DFT results

r2SCAN+rVV10 with HSE06 band edges run on film of Fm-3m BaS(100) on Fm-3m PbTe(100) finished: valence band offset of BaS with respect to PbTe = -1.87 eV
r2SCAN+rVV10 run on La3SbHO2Cl [P4/nmm] finished: volume per atom = 20.6 Å3/atom